Simulation summary

[DFT-HSE06] Cu2O [Pn-3m], Na on Cu's site next to interstitial H: transition level above valence band (+1/0) = 1.03 eV, transition level below conduction band (+1/0) = 1.00 eV
[r2SCAN + SOC] BaZnSi [P63/mmc] (remark: The undoped crystal's own electrons and holes change the coefficient by 10 μV/K or more up to 10²¹ per cm³ at 300 K, up to 10²¹ at 600 K and up to 10²¹ at 900 K, and the second set's often at heavier doping and lower temperature too. Those values, of which some even have their sign reversed, hang on the overlap, and on giving electrons and holes the same relaxation time. r2SCAN can close a real gap. HSE06 gives these bands no gap): undoped conductivity over relaxation time (a, 300 K) = 120 ×10¹⁸ per Ω m s, undoped conductivity over relaxation time (a, 600 K) = 120 ×10¹⁸ per Ω m s, undoped conductivity over relaxation time (a, 900 K) = 120 ×10¹⁸ per Ω m s, undoped conductivity over relaxation time (c, 300 K) = 34 ×10¹⁸ per Ω m s, undoped conductivity over relaxation time (c, 600 K) = 34 ×10¹⁸ per Ω m s, undoped conductivity over relaxation time (c, 900 K) = 34 ×10¹⁸ per Ω m s